| Formula | Symmetry | Case | Functional | Remark | Result |
|---|---|---|---|---|---|
| BaAlNbO5 | C2/c | electrons | r2SCAN+SOC | - | 300 K Seebeck coefficient when doped to 1e+18 carriers per cubic centimeter -718 μV K⁻¹; 300 K Seebeck coefficient when doped to 1e+19 carriers per cubic centimeter -519 μV K⁻¹; 300 K Seebeck coefficient when doped to 1e+20 carriers per cubic centimeter -322 μV K⁻¹; 300 K Seebeck coefficient when doped to 1e+21 carriers per cubic centimeter -128 μV K⁻¹ |
| tetragonal ordered ZnGe$_{0.5}$Si$_{0.5}$N$_2$ | I-4 | mobile holes (h⁺) | HSE06+SOC | - | 300 K Seebeck coefficient when doped to 1e+18 carriers per cubic centimeter 742 μV K⁻¹; 300 K Seebeck coefficient when doped to 1e+19 carriers per cubic centimeter 544 μV K⁻¹; 300 K Seebeck coefficient when doped to 1e+20 carriers per cubic centimeter 350 μV K⁻¹; 300 K Seebeck coefficient when doped to 1e+21 carriers per cubic centimeter 178 μV K⁻¹ |
| Ag3SbS4 | I-42m | holes | HSE06+SOC | - | 300 K Seebeck coefficient when doped to 1e+18 carriers per cubic centimeter 612 μV K⁻¹; 300 K Seebeck coefficient when doped to 1e+19 carriers per cubic centimeter 416 μV K⁻¹; 300 K Seebeck coefficient when doped to 1e+20 carriers per cubic centimeter 233 μV K⁻¹; 300 K Seebeck coefficient when doped to 1e+21 carriers per cubic centimeter 86 μV K⁻¹ |
| Zn4Se3S | P-43m | electrons | HSE06+SOC | - | 300 K Seebeck coefficient when doped to 1e+18 carriers per cubic centimeter -254 μV K⁻¹; 300 K Seebeck coefficient when doped to 1e+19 carriers per cubic centimeter -94 μV K⁻¹; 300 K Seebeck coefficient when doped to 1e+20 carriers per cubic centimeter -24 μV K⁻¹ |
| rhombohedral Al$_6$Ge$_5$ | R-3c | mobile holes (h⁺) | r2SCAN+SOC | The undoped crystal's own electrons and holes change the coefficient by 10 μV/K or more up to 10¹⁸ per cm³ at 600 K and up to 10¹⁹ at 900 K, and the second set's often at heavier doping and lower temperature too. Those values, of which some even have their sign reversed, hang on the gap, and on giving electrons and holes the same relaxation time. r2SCAN usually makes a gap too narrow. HSE06 gives these bands a gap of 0.78 eV | 300 K Seebeck coefficient when doped to 1e+18 carriers per cubic centimeter 422 μV K⁻¹; 300 K Seebeck coefficient when doped to 1e+19 carriers per cubic centimeter 232 μV K⁻¹; 300 K Seebeck coefficient when doped to 1e+20 carriers per cubic centimeter 100 μV K⁻¹; 300 K Seebeck coefficient when doped to 1e+21 carriers per cubic centimeter 66 μV K⁻¹ |
| ScGaO3 | C2/c | holes | HSE06+SOC | - | 300 K Seebeck coefficient when doped to 1e+18 carriers per cubic centimeter 633 μV K⁻¹; 300 K Seebeck coefficient when doped to 1e+19 carriers per cubic centimeter 436 μV K⁻¹; 300 K Seebeck coefficient when doped to 1e+20 carriers per cubic centimeter 245 μV K⁻¹; 300 K Seebeck coefficient when doped to 1e+21 carriers per cubic centimeter 96 μV K⁻¹ |
| Ag2TiTeO6 | R3 | holes | HSE06+SOC | - | 300 K Seebeck coefficient when doped to 1e+18 carriers per cubic centimeter 767 μV K⁻¹; 300 K Seebeck coefficient when doped to 1e+19 carriers per cubic centimeter 569 μV K⁻¹; 300 K Seebeck coefficient when doped to 1e+20 carriers per cubic centimeter 371 μV K⁻¹; 300 K Seebeck coefficient when doped to 1e+21 carriers per cubic centimeter 178 μV K⁻¹ |
| PbTi(PO4)2 | C2/c | holes | HSE06+SOC | - | 300 K Seebeck coefficient when doped to 1e+18 carriers per cubic centimeter 743 μV K⁻¹; 300 K Seebeck coefficient when doped to 1e+19 carriers per cubic centimeter 545 μV K⁻¹; 300 K Seebeck coefficient when doped to 1e+20 carriers per cubic centimeter 346 μV K⁻¹; 300 K Seebeck coefficient when doped to 1e+21 carriers per cubic centimeter 148 μV K⁻¹ |
| Y2GeO5 | Pnma | holes | HSE06+SOC | - | 300 K Seebeck coefficient when doped to 1e+18 carriers per cubic centimeter 768 μV K⁻¹; 300 K Seebeck coefficient when doped to 1e+19 carriers per cubic centimeter 570 μV K⁻¹; 300 K Seebeck coefficient when doped to 1e+20 carriers per cubic centimeter 371 μV K⁻¹; 300 K Seebeck coefficient when doped to 1e+21 carriers per cubic centimeter 169 μV K⁻¹ |
| LiGaSi | F-43m | holes | HSE06+SOC | - | 300 K Seebeck coefficient when doped to 1e+18 carriers per cubic centimeter 465 μV K⁻¹; 300 K Seebeck coefficient when doped to 1e+19 carriers per cubic centimeter 274 μV K⁻¹; 300 K Seebeck coefficient when doped to 1e+20 carriers per cubic centimeter 110 μV K⁻¹; 300 K Seebeck coefficient when doped to 1e+21 carriers per cubic centimeter 25 μV K⁻¹ |
| rhombohedral CoAuSe$_2$ | R-3m | electrons in the conduction band | r2SCAN+SOC | The undoped crystal's own electrons and holes change the coefficient by 10 μV/K or more up to 10²⁰ per cm³ at 300 K, up to 10²⁰ at 600 K and up to 10²¹ at 900 K, and the second set's often at heavier doping and lower temperature too. Those values hang on the overlap, and on giving electrons and holes the same relaxation time. r2SCAN can close a real gap. HSE06 gives these bands a gap of 0.36 eV | 300 K Seebeck coefficient when doped to 1e+18 carriers per cubic centimeter -67 μV K⁻¹; 300 K Seebeck coefficient when doped to 1e+19 carriers per cubic centimeter -68 μV K⁻¹; 300 K Seebeck coefficient when doped to 1e+20 carriers per cubic centimeter -76 μV K⁻¹; 300 K Seebeck coefficient when doped to 1e+21 carriers per cubic centimeter -50 μV K⁻¹ |
| triclinic Al$_{11}$O$_{15}$N | P1 | electrons in the conduction band | HSE06+SOC | - | 300 K Seebeck coefficient when doped to 1e+18 carriers per cubic centimeter -372 μV K⁻¹; 300 K Seebeck coefficient when doped to 1e+19 carriers per cubic centimeter -184 μV K⁻¹; 300 K Seebeck coefficient when doped to 1e+20 carriers per cubic centimeter -54 μV K⁻¹ |